Computed values

BaO2(110)/Ag2ZnSiO4(010) interface / r²SCAN+rVV10 / separation work 0.93 J m⁻² / minimum interfacial distance 2.00 Å / interface dipole -1.86 eV
F-43m BeTe(110) on P63/mmc MoSe2(0001), fit 2 / r²SCAN+rVV10 / separation work 0.228 J m⁻² / minimum interfacial distance 3.74 Å / interface dipole -0.137 eV
Y2BiO2(103)/TiSi2(111) (Fddd) interface / r²SCAN+rVV10 / separation work 1.08 J m⁻² / minimum interfacial distance 1.72 Å / contact potential difference -0.558 eV
InNbO4(010)/ZnO(10-10) interface / r²SCAN+rVV10 / separation work 1.86 J m⁻² / minimum interfacial distance 1.98 Å / interface dipole -0.179 eV
hexagonal ZnS(10-10) [4H polytype]/HfS2(0001) interface / r²SCAN+rVV10 / separation work 0.273 J m⁻² / minimum interfacial distance 2.59 Å / interface dipole 0.591 eV
Fd-3m Ge(110) on Fm-3m Li3Sb(110) / r²SCAN+rVV10 / separation work 1.36 J m⁻² / minimum interfacial distance 2.53 Å / interface dipole 0.917 eV
LiZnN(110)/Rb2PbCl6(110) interface / r²SCAN+rVV10 / separation work 1.15 J m⁻² / minimum interfacial distance 2.28 Å
LaH2(110)/UO3(110) interface / r²SCAN+rVV10 (remark: this method failed a lab check: work of separation) / separation work 3.75 J m⁻²
Mo(110) on IrO2(100) (rutile structure) / r²SCAN+rVV10 (remark: this method failed its lab check) / ideal work of separation (W_sep) 4.63 J m⁻² / effective work of adhesion min(W_sep, 2γ_metal) 4.63 J m⁻² / Young contact angle θ_Y 68 deg
Nb2O5(001)/SnSe(100) (Pnma) interface / r²SCAN+rVV10 / separation work 0.293 J m⁻² / minimum interfacial distance 2.32 Å / interface dipole 0.494 eV
CrB(010)/Ge2Sb2Te5(0001) interface / r²SCAN+rVV10 (remark: this method failed a lab check: work of separation) / separation work 1.65 J m⁻²
Mg(0001)/ScB2(0001) interface / r²SCAN+rVV10 / separation work 4.46 J m⁻² / minimum interfacial distance 2.45 Å / contact potential difference -1.83 eV
MoC(10-10)/SnO(001) interface, coincidence cell 2 / r²SCAN+rVV10 (remark: this method failed a lab check: work of separation) / separation work 1.05 J m⁻²
Ti2O3(0001)/YSb(100) interface / r²SCAN+rVV10 / separation work 1.16 J m⁻² / minimum interfacial distance 2.56 Å / contact potential difference -0.42 eV
SiC2N4(110)/Y2SiO5(20-1) interface / r²SCAN+rVV10 / separation work 0.81 J m⁻² / minimum interfacial distance 1.60 Å / interface dipole -0.01 eV
VN(100)/BaMg2Bi2(0001) interface / r²SCAN+rVV10 (remark: this method failed a lab check: work of separation) / separation work 0.933 J m⁻²
P4132 Ta3Al2C(100) on Fm-3m TiC(100) / r²SCAN+rVV10 / separation work 3.77 J m⁻² / minimum interfacial distance 1.42 Å / contact potential difference -0.28 eV
Sr2NBr(0001)/Fe3Al2Si3(001) interface / r²SCAN+rVV10 / separation work 0.571 J m⁻² / minimum interfacial distance 2.43 Å / interface dipole 0.0473 eV
WS2(0001)/Sr3V2O8(0001) interface / r²SCAN+rVV10 / separation work 0.388 J m⁻² / minimum interfacial distance 3.22 Å / interface dipole 0.543 eV
WSi2(001)/BaSiO3(001) interface / r²SCAN+rVV10 (remark: this method failed a lab check: work of separation) / separation work 0.863 J m⁻²
Ta(110)/Hf(0001) interface / r²SCAN+rVV10 / separation work 4.41 J m⁻² / minimum interfacial distance 2.77 Å / contact potential difference 0.429 eV
YGe(111)/Ca4As2O(001) interface / r²SCAN+rVV10 (remark: this method failed a lab check: work of separation) / separation work 1.07 J m⁻²
P-3m1 PdTe2(0001) on Pm-3m TaIr3(111) / r²SCAN+rVV10 / separation work 2.35 J m⁻² / minimum interfacial distance 2.59 Å / contact potential difference -0.55 eV
Rh(111)/AuSn(10-11) interface, coincidence cell 2 / r²SCAN+rVV10 / separation work 3.09 J m⁻² / minimum interfacial distance 2.55 Å / contact potential difference 0.920 eV
Ba(110) coating on ZrN(110) / r²SCAN+rVV10 / ideal work of separation (W_sep) 2.01 J m⁻² / effective work of adhesion min(W_sep, 2γ_metal) 0.80 J m⁻² / Young contact angle θ_Y 0 deg / metal–substrate distance 2.34 Å
P(010)/PdS(110) interface / r²SCAN+rVV10 / separation work 0.35 J m⁻² / minimum interfacial distance 2.06 Å / interface dipole -1.57 eV
Fm-3m MgO(100) on P-3m1 La2O2Se(0001) / r²SCAN+rVV10 / separation work 0.633 J m⁻² / minimum interfacial distance 2.19 Å / interface dipole 0.0630 eV
Fm-3m TiN(100) on P63/mmc Ti(10-10) / r²SCAN+rVV10 / separation work 3.73 J m⁻² / minimum interfacial distance 2.01 Å / contact potential difference -1.07 eV
rhombohedral InSe(0001)/cubic CdS(111)A interface / r²SCAN+rVV10 / separation work 0.374 J m⁻² / minimum interfacial distance 3.03 Å / interface dipole -0.391 eV
BaNiF6(11-20)/CuInO2(01-12) interface / r²SCAN+rVV10 / separation work 1.29 J m⁻² / minimum interfacial distance 2.00 Å / interface dipole 2.31 eV
Ag(100)/CrSBr(001) interface / r²SCAN+rVV10 (remark: this method failed a lab check: work of separation) / separation work 0.54 J m⁻²
Au(111)/Ag(111) interface / r²SCAN+rVV10 / separation work 2.47 J m⁻² / minimum interfacial distance 2.89 Å / contact potential difference 0.815 eV